We ran GGA-PBEsol on CHfTa [No. 2] and found that its unit-cell volume is 87.97 Å³, its number of atoms in the cell is 6 and its volume per atom is 14.66 Å³.
We ran r²SCAN on Ga₂LaOs₂Th₂ [No. 71] and found that its volume of the unit cell (Z = 2) is 326.1 Å³ and its volume per atom is 23.29 Å³.
We ran GGA-PBEsol on C₂NbSiTi₂ [No. 186] and found that its cell volume is 144.2 Å³ and its number of formula units Z is 2.
We ran PET-OMAD-S (machine-learned potential) on α-Zr [No. 194] and found that its volume of the unit cell (2 atoms) is 44.92 Å³ and its volume per atom is 22.46 Å³.
When INbSe₁₂Ta₂ [No. 114] is calculated with GGA-PBEsol, the volume of the conventional unit cell is 1679 Å³, the number of atoms in the cell is 64 and the volume per atom is 26.23 Å³.
We ran LDA on CdSb [Pbca] and found that its conventional cell volume is 441.3 Å³ and its number of formula units Z is 8.
When Ag₂Mg₃SnZr₂ [No. 69] is calculated with HSE06, the cell volume is 655.8 Å³ and the number of atoms in the cell is 32.
When ScAlO3 perovskite [Pnma] is calculated with r²SCAN, the conventional cell volume (20 atoms) is 186.1 Å³.